DFT results

formula	space group	functional	result
GaAgBaGe2	I-4m2	r²SCAN	cell volume V 228.9 Å³; number of atoms in the cell 10
AlPd3AgNi	P-6m2	GGA-PBEsol	cell volume 85.47 Å³; number of atoms in the cell 6
CuMn4Hf5	P4/mmm	MACE-MPA-0 (machine-learned potential)	cell volume 161.5 Å³; number of formula units Z 1
alpha-WO3	P4/nmm	GGA-PBEsol	unit cell volume (Z = 2) 111.2 Å³
AlInAsP	Pmm2	PET-OMat-S (machine-learned potential)	unit-cell volume 99.29 Å³; number of formula units Z 1
BiAgSr	P63/mmc	GGA-PBEsol	volume of the conventional unit cell (Z = 2) 174.0 Å³; volume per atom 29.00 Å³
K2Hg(CN)4	Fd-3m	revPBE	unit cell volume (88 atoms) 2355 Å³
Co2Fe	Pnma	GGA-PBE	unit-cell volume 136.0 Å³; number of formula units Z 4